Calculated properties

We ran GFN1-xTB (tight binding) on W$_2$Zr$_2$S$_3$Se$_5$ (P3m1, No. 156) (remark: doubtful: it relaxed to a cell whose proportions differ from the given one's by over 8%) and found that its cell volume is 243.8 Å³ and its number of formula units Z is 1. We ran r2SCAN+rVV10 on Cs3Sn4Br12 (Im-3m) and found that its unit cell volume (Z = 2) is 1472 Å³. We ran r²SCAN on CoNiIr$_2$ (C2/m, No. 12) and found that its volume of the unit cell (Z = 2) is 102.4 Å³ and its volume per atom is 12.80 Å³. We ran r2SCAN+rVV10 on C8H8BF2LiN2O4 (P21/m) and found that its unit-cell volume (52 atoms) is 520.0 Å³ and its volume per atom is 10.00 Å³. When AuGaSSe (I212121) is calculated with r2SCAN+SOC, the volume of the conventional unit cell is 362.3 Å³ and the number of atoms in the cell is 16. When MgVO$_3$ (P-1, No. 2) is calculated with r2SCAN+rVV10, the unit cell volume (10 atoms) is 98.90 Å³ and the volume per atom is 9.890 Å³. We ran r²SCAN on Ga$_6$AlP$_5$As$_2$ (R3m, No. 160) and found that its unit cell volume (hexagonal axes, Z = 3) is 880.8 Å³ and its volume per atom is 20.97 Å³. When Sr$_2$Ti$_5$O$_{12}$ (Amm2, No. 38) is calculated with r²SCAN, the volume of the conventional unit cell is 443.1 Å³ and the number of formula units Z is 2.